Computed values

With r²SCAN+rVV10, we obtain for C16H6CuN8 (P-1) a H 1s orbital occupancy per atom of 0.6 and a H 1s-band center vs. EF (occupied states) of -6.23 eV.

With r2SCAN, we obtain for raspite (PbWO4) a Pb 6s orbital occupancy per atom of 1.9, an occupied Pb 6s band centre relative to the VBM of -5.28 eV, a Pb 6p orbital occupancy per atom of 0.8, an occupied Pb 6p band centre relative to the VBM of -3.58 eV, a W 5d orbital occupancy per atom of 3.1 and an occupied W 5d band centre relative to the VBM of -4.58 eV.

Calculations on La2Mn12GaGe11 (Cm) with r2SCAN yield a La 5d orbital occupancy per atom of 2.6, a La 5d-band center vs. EF (occupied states) of -3.11 eV, a La 4f orbital occupancy per atom of 0.2, a La 4f-band center vs. EF (occupied states) of -2.03 eV, a Mn 3d orbital occupancy per atom of 5.7 and a Mn 3d-band center vs. EF (occupied states) of -2.90 eV.

With r²SCAN+rVV10, we obtain for Ba3PAt2 (C2/m) a Ba 5p orbital occupancy per atom of 5.9, a Ba 5p-band center vs. EF (occupied states) of -14.86 eV, a P 3p orbital occupancy per atom of 5.0, a P 3p-band center vs. EF (occupied states) of -2.34 eV, an At 6p orbital occupancy per atom of 5.7 and an At 6p-band center vs. EF (occupied states) of -5.17 eV.

With r²SCAN+U, we obtain for Sr3Mn2ZrO9 (P-3m1) a Mn 3d orbital occupancy per atom of 4.8, an occupied Mn 3d band centre relative to the VBM of -4.09 eV, a Zr 4d orbital occupancy per atom of 1.9, an occupied Zr 4d band centre relative to the VBM of -3.49 eV, an O 2p orbital occupancy per atom of 5.1 and an occupied O 2p band centre relative to the VBM of -2.34 eV.

With r2SCAN, we obtain for SrCa2LaCu (P4/mmm) a La 5d orbital occupancy per atom of 2.8, a La 5d-band center vs. EF (occupied states) of -1.12 eV, a La 4f orbital occupancy per atom of 0.1, a La 4f-band center vs. EF (occupied states) of -1.35 eV, a Cu 3d orbital occupancy per atom of 9.7 and a Cu 3d-band center vs. EF (occupied states) of -3.54 eV.

Calculations on Y2Cu7Ga3 (P2/m) with r2SCAN yield an Y 4d orbital occupancy per atom of 2.2, an Y 4d-band center vs. EF (occupied states) of -2.46 eV, a Cu 3d orbital occupancy per atom of 9.7, a Cu 3d-band center vs. EF (occupied states) of -3.30 eV, a Ga 4s orbital occupancy per atom of 1.2 and a Ga 4s-band center vs. EF (occupied states) of -7.07 eV.

Calculations on LaScMg4 (F-43m) with r2SCAN yield a La 5d orbital occupancy per atom of 3.0, a La 5d-band center vs. EF (occupied states) of -1.38 eV, a La 4f orbital occupancy per atom of 0.1, a La 4f-band center vs. EF (occupied states) of -0.63 eV, a Sc 3d orbital occupancy per atom of 1.8 and a Sc 3d-band center vs. EF (occupied states) of -0.82 eV.

With r2SCAN, we obtain for CuAlOSe (P4/nmm) a Cu 3d orbital occupancy per atom of 9.8, a Cu 3d-band center vs. EF (occupied states) of -2.79 eV, an Al 3p orbital occupancy per atom of 0.8, an Al 3p-band center vs. EF (occupied states) of -6.00 eV, an O 2p orbital occupancy per atom of 5.1 and an O 2p-band center vs. EF (occupied states) of -6.97 eV.

Calculations on AlP3O9 (Cc) with r2SCAN yield an Al 3p orbital occupancy per atom of 0.8, an occupied Al 3p band centre relative to the VBM of -5.55 eV, a P 3p orbital occupancy per atom of 1.1, an occupied P 3p band centre relative to the VBM of -6.06 eV, an O 2p orbital occupancy per atom of 5.1 and an occupied O 2p band centre relative to the VBM of -3.10 eV.

Calculations on C9H5Cl3N2O (P21/c) with r²SCAN+rVV10 yield a N 2p orbital occupancy per atom of 3.4, an occupied N 2p band centre relative to the VBM of -3.51 eV, a Cl 3p orbital occupancy per atom of 5.1 and an occupied Cl 3p band centre relative to the VBM of -2.60 eV.

Calculations on Ba2Au4Zn3Ge (P-4m2) with r2SCAN yield a Ge 4s orbital occupancy per atom of 1.7, a Ge 4s-band center vs. EF (occupied states) of -8.34 eV, a Ge 4p orbital occupancy per atom of 3.5 and a Ge 4p-band center vs. EF (occupied states) of -2.88 eV.